Simulation summary

Compound & Space group & Theory & Result \\
\hline
perovskite LiNiH₃ & - & GGA-PBEsol & cell volume V 33.08 Å³; number of atoms in the cell 5 \\
In₅AlAsP₅ & No. 146 & r²SCAN & cell volume V (hexagonal axes, 36 atoms) 906.5 Å³ \\